Q: What does TM give for Ga₃Ge₂O₁₄Sr₃Ta (space group P321)?
A: The theoretical band gap is 3.7 eV.

Task: estimate the HSEsol result for CsCuS₄TiZn (space group P2).
Answer: theoretical band gap 3.0 eV

Q: What does LDA give for Al₂PbPtSr (space group Fmm2)?
A: The theoretical band gap is 0.0 eV.

Task: estimate the PBEsol+SOC result for PtS₃TeZr (space group P3m1).
Answer: theoretical band gap 0.0 eV

Task: estimate the HSE06 result for CaO₃Pd (space group R3̄).
Answer: theoretical band gap 3.0 eV

Task: estimate the HSE06 result for PtRuSn₂Ta₂ (space group I4̄2d).
Answer: theoretical band gap 1.5 eV

Task: estimate the HSE06 result for AlCuP₂Rb₂ (space group Ibam).
Answer: theoretical band gap 1.6 eV

Task: estimate the MVS result for Mg2YNbO6 (space group R3).
Answer: theoretical band gap 4.4 eV